DFT results

- Fe3Al4 (space group I4/mmm, no. 139): DFT-LDA net magnetic moment 3.36 μB/formula unit
- UPTe (space group I4/mmm, no. 139): MS-B86bl (remark: other calculations of this phase find no net moment) total magnetic moment 1.57 μB/formula unit
- ZrCrN2 (space group R-3m, no. 166): DFT-LDA (remark: another spin order may be lower) magnetic moment 2.00 μB/formula unit
- Zn2TeSe (space group I-42d, no. 122): HSE06+D3 magnetic moment 0.00 μB per formula unit
- Hf3Cu2Ga3 (space group Cmcm, no. 63): DFT (r2SCAN) net moment per formula unit 0.00 μB
- Eu4Sb2O (space group I4/mmm, no. 139): TASK net magnetic moment 28.0 μB/formula unit
- SrPdCl4 (space group I4/mcm): DFT (r2SCAN) magnetic moment 0.00 μB per formula unit
- LaNi5H4 (space group P3m1, no. 156): DFT (r2SCAN) magnetic moment 0.00 μB/formula unit